Computed values

Y2Pd4AlSi3 (space group P-4m2)
functional: DFT-r2SCAN
silicon 3p occupation number per atom: 2.9
centre of gravity of the occupied Si 3p states with respect to the Fermi energy: -3.49 eV

Pd3Sr2 (space group Cmce)
functional: DFT-r2SCAN
palladium 4d occupation number per atom: 9.6
centre of gravity of the occupied Pd 4d states with respect to the Fermi energy: -2.66 eV

GaAuSc4O (space group Cmcm)
functional: DFT-r2SCAN
scandium 3d occupation number per atom: 1.8
centre of gravity of the occupied Sc 3d states with respect to the Fermi energy: -2.14 eV
gold 5d occupation number per atom: 9.5
centre of gravity of the occupied Au 5d states with respect to the Fermi energy: -5.31 eV
gallium 4s occupation number per atom: 1.3
centre of gravity of the occupied Ga 4s states with respect to the Fermi energy: -6.49 eV

Al2Au5Ca2 (space group P4/mmm)
functional: DFT-r2SCAN
gold 5d occupation number per atom: 9.7
centre of gravity of the occupied Au 5d states with respect to the Fermi energy: -4.96 eV
aluminum 3p occupation number per atom: 2.7
centre of gravity of the occupied Al 3p states with respect to the Fermi energy: -3.38 eV